* orthorhombic PtSi: DFT (LDA) inverse absorption coefficient α⁻¹ at 30.4 nm from time-dependent density functional theory 15.1 nm, inverse absorption coefficient α⁻¹ at 58.4 nm from time-dependent density functional theory 8.8 nm, TDDFT reflectance at 30.4 nm 1.19 %, TDDFT reflectance at 58.4 nm 17.9 %
* rutile CrO₂ [P4₂/mnm]: DFT (LDA) inverse absorption coefficient α⁻¹ at 30.4 nm from time-dependent density functional theory 17.5 nm, inverse absorption coefficient α⁻¹ at 58.4 nm from time-dependent density functional theory 6.0 nm, TDDFT reflectance at 30.4 nm 0.75 %, TDDFT reflectance at 58.4 nm 13.1 %, attenuation length at λ = 30.4 nm normalized to its value at λ = 58.4 nm 2.9
* titanium tungsten boride (TiWB₄) [P6/mmm]: DFT-r2SCAN inverse absorption coefficient α⁻¹ at 30.4 nm from time-dependent density functional theory 16.8 nm, inverse absorption coefficient α⁻¹ at 58.4 nm from time-dependent density functional theory 6.7 nm, TDDFT reflectance at 30.4 nm 0.65 %, TDDFT reflectance at 58.4 nm 41.9 %
* lithium aluminum chloride (LiAlCl₄) [I-4]: DFT (LDA) inverse absorption coefficient α⁻¹ at 30.4 nm from time-dependent density functional theory 479.4 nm, inverse absorption coefficient α⁻¹ at 58.4 nm from time-dependent density functional theory 13.6 nm, TDDFT reflectance at 30.4 nm 0.24 %, TDDFT reflectance at 58.4 nm 6.5 %, attenuation length at λ = 30.4 nm normalized to its value at λ = 58.4 nm 35.2
* FeSi-type RhSi: DFT-r2SCAN inverse absorption coefficient α⁻¹ at 30.4 nm from time-dependent density functional theory 16.5 nm, inverse absorption coefficient α⁻¹ at 58.4 nm from time-dependent density functional theory 8.0 nm, TDDFT reflectance at 30.4 nm 1.2 %, TDDFT reflectance at 58.4 nm 26.1 %
* lithium gadolinium chloride (LiGdCl₄) [I4₁/a]: DFT (LDA) inverse absorption coefficient α⁻¹ at 30.4 nm from time-dependent density functional theory 58.0 nm, inverse absorption coefficient α⁻¹ at 58.4 nm from time-dependent density functional theory 10.9 nm, TDDFT reflectance at 30.4 nm 0.52 %, TDDFT reflectance at 58.4 nm 9.0 %, attenuation length at λ = 30.4 nm normalized to its value at λ = 58.4 nm 5.3